First-principles data

Formula, Symmetry, Theory, Result
titanium(III) sulfide, Cc, r²SCAN, largest local spin moment inside an integration sphere 0.30 μ_B; average spin splitting within 1 eV below the valence band maximum 0.028 eV; average spin splitting within 1 eV above the conduction band minimum 0.030 eV; energy of the most stable non-altermagnetic spin configuration with respect to the most stable altermagnetic one 1.7 meV per magnetic atom
Nb6FeCu, I4/mmm, r²SCAN, largest local spin moment inside an integration sphere 2.39 μ_B
Ru2Gd3Ge3, Cmcm, r²SCAN, largest local spin moment inside an integration sphere 7.12 μ_B
SrMoCoP2, I-4m2, r²SCAN, largest local spin moment inside an integration sphere 1.15 μ_B
AlMn4Ge, Pmc21, r²SCAN, largest local spin moment inside an integration sphere 3.63 μ_B; average spin splitting within 1 eV below the valence band maximum 0.055 eV; average spin splitting within 1 eV above the conduction band minimum 0.052 eV; maximum spin polarisation of the current 37 %
NiAl2S4, P4122, r²SCAN, largest local spin moment inside an integration sphere 1.41 μ_B; energy of the most stable non-altermagnetic spin configuration with respect to the most stable altermagnetic one -28 meV per magnetic atom
NiMn2, I41/amd, r²SCAN, largest local spin moment inside an integration sphere 3.64 μ_B; average spin splitting within 1 eV below the valence band maximum 0.227 eV; average spin splitting within 1 eV above the conduction band minimum 0.11 eV; maximum spin polarisation of the current 51 %; energy of the most stable non-altermagnetic spin configuration with respect to the most stable altermagnetic one 3.2 meV per magnetic atom
Ag2MnB2O6, R-3, r²SCAN+U, largest local spin moment inside an integration sphere 2.70 μ_B
RuHgCl6, C2/m, r²SCAN+rVV10, largest local spin moment inside an integration sphere 1.25 μ_B
Mn2ZnGa, P4/mmm, r²SCAN, largest local spin moment inside an integration sphere 3.65 μ_B
antiperovskite IrMn3N, -, r²SCAN, largest local spin moment inside an integration sphere 3.18 μ_B
UTl5S5, C2/m, r²SCAN+rVV10, largest local spin moment inside an integration sphere 1.21 μ_B
NiSnP2O8, P21/m, r²SCAN+U, largest local spin moment inside an integration sphere 1.72 μ_B
PuNiNaSe3, Cmcm, r²SCAN, largest local spin moment inside an integration sphere 4.48 μ_B; energy of the most stable non-altermagnetic spin configuration with respect to the most stable altermagnetic one -53 meV per magnetic atom
Gd3GaS6, Cmc21, r²SCAN, largest local spin moment inside an integration sphere 6.97 μ_B; average spin splitting within 1 eV below the valence band maximum 0.009 eV; average spin splitting within 1 eV above the conduction band minimum 0.006 eV; energy of the most stable non-altermagnetic spin configuration with respect to the most stable altermagnetic one 0.0 meV per magnetic atom